Computed values

formula	functional	result
trigonal SiO2(01-11)/AlAsO4(01-12) junction	r²SCAN+rVV10	shortest distance across 1.59 Å
Fm-3m YSb(100) on P63/mmc BaNiO3(11-20)	r²SCAN+rVV10	shortest distance across 2.11 Å; interface dipole -0.33 eV
Nb3B2(100)/KAs(001) junction	r²SCAN+rVV10	shortest distance across 2.18 Å; interface dipole 2.23 eV
FePt(101)/CaMg2Bi2(0001) junction	r²SCAN+rVV10	shortest distance across 2.60 Å; interface dipole 1.72 eV
Fm-3m ThSe(100) on Pnma ScAlO3(100)	r²SCAN+rVV10	shortest distance across 2.25 Å; interface dipole -0.51 eV
Pnnm PtGe2(010) on P63/m Si3N4(10-10)	r²SCAN+rVV10	shortest distance across 1.93 Å; interface dipole -1.03 eV
I4/mmm Hf3Te2(001) on Fd-3m La2Zr2O7(110)	r²SCAN+rVV10	shortest distance across 3.36 Å; interface dipole -0.09 eV
PdCoO2(0001)/B4C(010) junction	r²SCAN+rVV10	shortest distance across 1.40 Å; interface dipole 3.23 eV
Pm-3m HoTl(111) on P42/mnm GeO2(101)	r²SCAN+rVV10	shortest distance across 2.08 Å
Pmmn TaNi3(100) on P63mc BeO(10-10)	r²SCAN+rVV10	shortest distance across 2.02 Å; interface dipole 1.20 eV
Pm-3n Mo3Si(110) on Ia-3 Lu2O3(110)	r²SCAN+rVV10	shortest distance across 1.99 Å; interface dipole 1.91 eV
I-42d MgGeAs2(001) on P63mc InN(11-20)	r²SCAN+rVV10	shortest distance across 1.96 Å
hexagonal C(0001)/PbZrO3(100) junction	r²SCAN+rVV10	shortest distance across 2.99 Å; interface dipole -0.53 eV
P-43m Cu3TaTe4(110) on Pm-3m CsCl(110)	r²SCAN+rVV10	shortest distance across 2.24 Å
Zr5Te6(11-20)/Sb2Te2Se(0001) junction	r²SCAN+rVV10	shortest distance across 2.88 Å; interface dipole -0.324 eV
LaCuO3(11-20)/PrNbO4(010) junction	r²SCAN+rVV10	shortest distance across 1.99 Å; interface dipole -0.41 eV
CoSn2(110)/SrTiN2(001) junction	r²SCAN+rVV10	shortest distance across 2.15 Å; interface dipole 2.63 eV